Simulation summary

formula & space group & functional & average K Bader charge [e] & average Co Bader charge [e] & average Rh Bader charge [e] & average Cl Bader charge [e] \\
\hline
KCoRhCl6 & C2 & r²SCAN+U+rVV10 & 0.88 & 1.27 & 1.04 & -0.53 \\